Computed values

| compound | symmetry | case | method | remark | result |
|---|---|---|---|---|---|
| C<sub>14</sub>H<sub>15</sub>NO<sub>4</sub> | #2 | - | r2SCAN+rVV10 | - | formation energy -0.31 eV per atom |
| LaY<sub>2</sub>Mg<sub>3</sub>Pt<sub>3</sub> | #38 | - | r2SCAN | - | states at Fermi level with spin-orbit coupling 0.69 per eV per atom; cohesive energy with spin-orbit coupling 4.59 eV/atom |
| Be<sub>2</sub>GeSiP<sub>4</sub> | #82 | C on the P site (C<sub>P</sub>), under the most favorable growth conditions for the defect | r2SCAN with HSE06 band edges | - | formation energy with Fermi level in mid gap 1.87 eV |
| Mg2ZnAsClI2 | Pm | - | PBEsol | - | volume 31.0 Å³ per atom |
| Pt<sub>2</sub>Ag<sub>5</sub>Au<sub>5</sub> | #12 | - | r2SCAN | - | computed band gap 0.00 eV |
| La<sub>15</sub>Mg<sub>4</sub>In | #123 | - | r2SCAN | - | electrons per atom (filled shells, La 5d) 2.5; band centre from the Fermi level (filled shells, La 5d) -0.87 eV; electrons per atom (filled shells, La 4f) 0.1; band centre from the Fermi level (filled shells, La 4f) -0.61 eV; electrons per atom (filled shells, In 5s) 1.2; band centre from the Fermi level (filled shells, In 5s) -5.21 eV |
| PdGe2 | Fm-3m | - | r2SCAN | - | elastic constant (C11) 120 GPa; elastic constant (C12) 107 GPa; elastic constant (C44) 10.7 GPa |
| K<sub>2</sub>NiBr<sub>5</sub> | #123 | - | r2SCAN+U+rVV10 | - | nearest neighbours (Ni–Br) 2.46 Å; nearest neighbours (K–Br) 3.48 Å |
| NdZn<sub>5</sub> | #191 | - | r2SCAN | - | electron phonon coupling lambda 0.51; three lowest branches share of lambda 44 %; superconducting temperature without 4f moments 0.87 K; superconducting temperature anisotropic without 4f moments 1.0 K; superconducting temperature by McMillan's formula without 4f moments 1.0 K; superconducting temperature by Allen and Dynes formula without 4f moments 1.0 K |
| P-4m2 AlInAs2(001) [zincblende (100)] on I-42d CuAlTe2(001), fit 4 | - | - | r2SCAN+rVV10 with HSE06 band edges | not checked against measurements | valence offset (film less substrate) -0.46 eV; conduction offset (film less substrate) -1.17 eV |
| MgHfAu4 | C2/m | - | r2SCAN | - | formation energy -0.58 eV per atom |
| pyrochlore Y<sub>2</sub>Mn<sub>2</sub>O<sub>7</sub> | - | (211)-oriented surface | r2SCAN | - | surface ionization energy 5.09 eV |
| CuAl<sub>2</sub>Br<sub>8</sub> | #12 | - | HSE06 | - | computed least direct gap 2.15 eV |
| Mg<sub>5</sub>Pd<sub>6</sub>P | #65 | - | r2SCAN | - | formation energy -0.64 eV per atom |
| KV4O10 | Cmcm | - | revPBE | it relaxed far from the starting structure; the same as without the splitting, since it is a metal in revPBE | highest phonon at Γ with LO-TO splitting 1037 cm⁻¹ |
| CoMoTeO<sub>6</sub> | #18 | temperature: 300 K | r2SCAN+U+rVV10 | - | median free path (heat carriers) 12 nm; median speed (heat carriers) 2.2 km/s; median lifetime (heat carriers) 5.0 ps |
| Fe<sub>3</sub>Si<sub>2</sub>O<sub>8</sub> | #14 | temperature: 600 K | r2SCAN+U | - | lattice thermal conductivity (a) 3.6 W/(m K); lattice thermal conductivity (b) 4.0 W/(m K); lattice thermal conductivity (c) 3.5 W/(m K) |
| junction between In<sub>0.4375</sub>Al<sub>0.5625</sub>As<sub>0.375</sub>P<sub>0.625</sub> and AlGaAs (Al content 68.75%), pseudomorphic on GaAs(110) | - | - | HSE06 + SOC | - | hole barrier from the first layer into the second -0.111 eV; computed first layer's gap 1.871 eV; computed second layer's gap 1.950 eV |
| Ta<sub>3</sub>W<sub>13</sub> | #38 | at a pressure of 10 GPa | OFR2 | - | density of states within about 0.4 eV of the Fermi level 0.393 states/eV per atom |
| TaGeSi | #107 | - | TPSS | - | volume 15.1 Å³ per atom |
| orthorhombic CuSe<sub>2</sub>(010)/tetragonal LaCuOSe(100) interface | - | - | r2SCAN+rVV10 with HSE06 band edges | this method failed a lab check: a barrier's change between two metals on one substrate | electron barrier 2.17 eV; hole barrier 0.45 eV |
| TaVMn | Imma | - | r2SCAN | - | volume 13.9 Å³ per atom |
| B<sub>4</sub>P<sub>3</sub>As | #121 | - | LDA | - | mean electron effective mass 0.34 electron masses |
| Ag2CdSiTeS3 | Cm | - | r2SCAN | signs depend on the cell's orientation | Pockels coefficient (r62) -0.63 pm/V; Pockels coefficient (r23) 0.61 pm/V; Pockels coefficient (r33) -0.49 pm/V; Pockels coefficient (r21) 0.26 pm/V |
| K<sub>2</sub>Mg<sub>3</sub>Te<sub>4</sub> | #1 | - | r2SCAN+rVV10 | - | static dielectric constant 8.8 |
| WZrS<sub>2</sub>Se<sub>2</sub> | #156 | - | rVV10 | - | formation energy -0.93 eV per atom |
| ZrNiZnAl | P-6m2 | - | r2SCAN | - | formation energy -0.50 eV per atom |
| La<sub>2</sub>Pd<sub>4</sub>GaAl<sub>3</sub> | #115 | ε_[001] = -3.6%, uniaxial | r2SCAN | - | computed band gap 0.00 eV |
| HfO<sub>2</sub>(010) [Pbca] covered by orthorhombic GeS(001) | - | - | r2SCAN+rVV10 | - | work of separation 0.509 J/m²; shortest distance across 2.16 Å; interface dipole -0.269 eV |
| chalcopyrite zinc tin nitride | - | at a pressure of 7.5 GPa | HSE06 | - | volume 12.9 Å³ per atom |
| La<sub>2</sub>YScO<sub>6</sub> | #187 | - | MS2 | - | hole mass (harmonic mean over directions) 1.586 m_e |
| Ba<sub>2</sub>CuTaO<sub>6</sub> | #225 | temperature: 300 K | r2SCAN | - | cubic forces at classical thermal displacements percent of harmonic 17; four phonon percent of heat carrying phonons scattering 5; tunnelling percent of conductivity 4 |